First-principles data

| crystal | symmetry | case | method | remark | result |
|---|---|---|---|---|---|
| C2H4ONF | P-1 | - | r²SCAN+rVV10 | - | average electron effective mass 1.60 m0 |
| ErPtGe | Pnma | - | r²SCAN | - | shear modulus μ 61 GPa; Young's modulus E 159 GPa |
| Sr2FeTiO6 | Fm-3m | - | r²SCAN | - | antiferromagnetic transition temperature 373 K; mean-field ordering temperature 502 K; Weiss constant θ 320 K; spin-wave bandwidth 126 meV; maximum spin-wave velocity 19 km s⁻¹ |
| Yb3Ge5 on Ge(100) | - | - | r²SCAN with HSE06 band edges | - | hole Schottky barrier 0.397 eV |
| La2ZrO5 | Pnma | - | HSE | - | calculated smallest valence-to-conduction band separation at the same k-point 5.21 eV; calculated band gap including spin-orbit coupling 5.20 eV |
| KInSe2 | I4/mcm | - | r²SCAN+rVV10 | - | net spin moment 0.00 Bohr magnetons per atom |
| triclinic zinc molybdate | - | - | r²SCAN | - | high-frequency dielectric constant ε∞ (r2SCAN) 3.55 |
| NbVCr4 | F-43m | 1 + 1 superlattice | SevenNet-l3i5 (machine-learned potential) | - | mean atomic volume 13.0 A^3/atom |
| La2Bi2O7 | Fd-3m | - | r²SCAN | has imaginary modes; may be too low, without LO-TO splitting | high-frequency edge of the phonon DOS 479 cm-1 |
| yavapaiite-type BaGe(PO4)2 | C2/m | holes | r²SCAN + spin-orbit coupling | - | Seebeck coefficient (1e+18 cm⁻³ doping, 300 K) 696 μV/K; Seebeck coefficient (1e+19 cm⁻³ doping, 300 K) 498 μV/K; Seebeck coefficient (1e+20 cm⁻³ doping, 300 K) 301 μV/K; Seebeck coefficient (1e+21 cm⁻³ doping, 300 K) 114 μV/K |
| ZnNiF6 | R-3 | - | r²SCAN+U | - | band center of the strongest IR absorption 624 cm-1; maximum IR mode intensity 967 km/mol; sum of infrared (IR) band intensities 1992 km/mol; highest LO frequency of the IR-active modes 685 cm-1 |
| InSiS3 | P-31m | isolated sheet, 1 layer | PET-MAD-S 1.6+D3(BJ) (machine-learned potential) | - | cleavage energy 0.31 J/m^2 |
| CsCaMnCl6 | C2 | - | r²SCAN+U+rVV10 | - | magnetization 0.16 T |
| MnPd(110)/CuSbS2(001) | - | - | r²SCAN+rVV10 | this method failed a lab check: work of separation | W_sep 1.40 J/m^2 |
| FeAs4 | C2/m | - | HSE | - | ion-clamped dielectric constant 16.2; refractive index n 4.02; linear birefringence 0.128; sub-bandgap reflectance 0.362; αe 18.0 Å³ per formula unit |
| ScLaAgCu | F-43m | - | MGGAC | doubtful | ⟨vF⟩ 3.258 10⁵ m/s |